When AlB3PSb3 (Pm) is calculated with PET-MAD-S 1.6 (machine-learned potential) (remark: doubtful: it relaxed to a cell whose proportions differ from the given one's by over 8%), the unit cell volume (Z = 1) is 150.7 Å³ and the volume per atom is 18.84 Å³.
When Ag2 Hg1 Si1 Te4 (I-4, No. 82) is calculated with HSEsol, the unit cell volume (16 atoms) is 487.5 Å³.
We ran SevenNet-l3i5 (machine-learned potential) on lead yttrium zirconium oxide (PbY$_{2}$ZrO$_{6}$) (I-42m, No. 121) and found that its unit cell volume (Z = 2) is 301.8 Å³.
We ran DFT-PBE on cadmium zirconium oxide (CdZrO$_{3}$) (R3c, No. 161) and found that its unit cell volume (hexagonal axes) is 400.4 Å³, its number of formula units Z is 6 and its volume per atom is 13.35 Å³.
When Zr3Pd2PtIn3 (P-62m) is calculated with DFT (r2SCAN), the unit cell volume is 176.0 Å³, the number of formula units Z is 1 and the volume per atom is 19.56 Å³.
When CaAu4In2Sn (R-3m) is calculated with PET-OMat-S (machine-learned potential), the unit cell volume (hexagonal axes) is 531.5 Å³ and the number of formula units Z is 3.
We ran r2SCAN+D4 on Ga1 I1 Se1 (P3m1, No. 156) and found that its unit cell volume (3 atoms) is 90.93 Å³.
When strontium aluminum germanide (SrAlGe) (P6$_{3}$/mmc, No. 194) is calculated with DFT (r2SCAN), the unit cell volume is 305.3 Å³ and the number of atoms in the cell is 12.
We ran SevenNet-l3i5 (machine-learned potential) on CuAl2-type Ta$_{2}$Ni and found that its unit cell volume is 188.9 Å³ and its number of formula units Z is 4.
When Ba6RhO2 (P-1) is calculated with r2SCAN+rVV10, the unit cell volume (Z = 2) is 790.6 Å³ and the volume per atom is 43.92 Å³.
When MgNi$_{2}$Ga intermetallic (Fm-3m, No. 225) is calculated with DFT (r2SCAN), the unit cell volume is 200.2 Å³ and the number of atoms in the cell is 16.
When PdMg5 (P-62m) is calculated with DFT-PBEsol, the unit cell volume (Z = 1) is 115.5 Å³.
When B3N2As (R32) is calculated with DFT (LDA), the unit cell volume (hexagonal axes) is 457.0 Å³ and the number of atoms in the cell is 36.
We ran hybrid DFT (HSE06) on hafnium tantalum oxide (Hf$_{2}$Ta$_{2}$O$_{9}$) (P1, No. 1) and found that its unit cell volume is 267.8 Å³ and its number of formula units Z is 2.
When gold bromide (AuBr) (P4$_{2}$/ncm, No. 138) is calculated with rev-vdW-DF2, the unit cell volume (Z = 4) is 221.7 Å³.
When zircon-type ScPO4 (I41/amd) is calculated with DFT-PBE, the unit cell volume is 260.0 Å³, the number of atoms in the cell is 24 and the volume per atom is 10.83 Å³.